We ran r²SCAN shifted to the HSE06 gap on Ti2Mg2CaO7 in #44 and found that its refractive index na at 589 nm is 2.11, its index of refraction along b at a wavelength of 589 nm is 2.04 and its c-axis refractive index at 589 nm is 2.08.